DFT results

Experimentally, FeOCl (Pmmn) has a band gap of 1.9 eV. At the PBEsol+DMFT at 600 K, paramagnetic level, iron oxychloride (FeOCl) (#59) (double counting: following, kelvin: 600) shows a paramagnetic DFT+DMFT gap of 3.9 eV, a maximum persistent local magnetic moment along one axis in the paramagnetic state (DMFT) of 4.7 μB and a maximum DMFT instantaneous local moment √⟨m_z²⟩ of 4.74 μB.
At the PBEsol+DMFT at 600 K, paramagnetic level, La2Mn2O5 (#63) (double counting: following, kelvin: 600) shows a paramagnetic DFT+DMFT gap of 3.0 eV, a maximum persistent local magnetic moment along one axis in the paramagnetic state (DMFT) of 4.8 μB and a maximum DMFT instantaneous local moment √⟨m_z²⟩ of 4.84 μB.
At the PBEsol+DMFT at 600 K, paramagnetic level, monoclinic sodium cobalt silicate (double counting: following, kelvin: 600) shows a paramagnetic DFT+DMFT gap of 4.6 eV, a maximum persistent local magnetic moment along one axis in the paramagnetic state (DMFT) of 2.9 μB and a maximum DMFT instantaneous local moment √⟨m_z²⟩ of 2.89 μB.
At the PBEsol+DMFT at 600 K, paramagnetic level, CaCr2O4 (P21/m) (double counting: following, kelvin: 600) shows a paramagnetic DFT+DMFT gap of 2.5 eV, a maximum persistent local magnetic moment along one axis in the paramagnetic state (DMFT) of 2.9 μB and a maximum DMFT instantaneous local moment √⟨m_z²⟩ of 3.05 μB.
According to PBEsol+DMFT at 600 K, paramagnetic, Mn2TiBr6 (P-31m) (double counting: following, kelvin: 600) has a paramagnetic DFT+DMFT gap of 1.2 eV, a maximum persistent local magnetic moment along one axis in the paramagnetic state (DMFT) of 4.9 μB and a maximum DMFT instantaneous local moment √⟨m_z²⟩ of 4.87 μB.
At the PBEsol+DMFT at 600 K, paramagnetic level, Ni10Si3O16 (#166) (double counting: following, kelvin: 600) shows a paramagnetic DFT+DMFT gap of 5.2 eV, a maximum persistent local magnetic moment along one axis in the paramagnetic state (DMFT) of 1.9 μB and a maximum DMFT instantaneous local moment √⟨m_z²⟩ of 1.92 μB.